Simulation summary

Crystal; Space group; System; Method; Result
I41/a BaWO4(112) on Pnma SrH2(100); -; -; r²SCAN+rVV10; "work of separation per unit area 0.94 J/m²; d_min (film–substrate) 2.00 angstrom; interfacial dipole energy -0.52 eV"
LaPdSb3; Pbcm; -; PBEsol+DMFT at 600 K with a fixed double counting; magnetic-ion contribution to the states at the poorer edge of the DMFT gap (0 if there is no gap or a wide band sets it) 0.00 %
Ag₂MgSiTe₄; No. 121; -; r²SCAN+rVV10; "shear modulus 14 GPa; modulus of elasticity 37 GPa"
Pb₂MnTeO₆; No. 12; -; r²SCAN+U; magnetization M 0.00 μB/atom
Sc₂Sn; No. 194; -; DFT-r2SCAN; "mean Sc Bader volume 14.5 Å^3; mean Sn Bader volume 39.1 Å^3"
HfV₂; No. 98; -; DFT-r2SCAN; "DOS at EF with SOC 1.24 per eV per atom; cohesive energy per atom with spin-orbit coupling (SOC) 5.07 eV/atom"
ZrFe₄Pt; No. 216; -; DFT-r2SCAN; "electric field gradient Vzz at Zr 0.00 ×10²¹ V/m²; electric field gradient Vzz at Fe -5.93 ×10²¹ V/m²; electric field gradient asymmetry η at the iron nucleus 0.00; electric field gradient Vzz at Pt 0.00 ×10²¹ V/m²"
La₂CuGaSe₅; No. 36; Se vacancy defect (v_{Se}), site 4a at 0 0.31 0.34; r²SCAN+rVV10 with HSE06 band edges; "(0/+2) level relative to the valence band maximum 0.78 eV; (0/+2) level's depth below the conduction band minimum 0.62 eV"